(101)-oriented orthorhombic In3Se2 surface (#43), top layer Se, then 2 In by r²SCAN+rVV10 → work function Φ 4.60 eV